At the PBE0 level, rhombohedral EuSiF6 (space group R-3m) shows a band gap by PBE0 of 5.41 eV.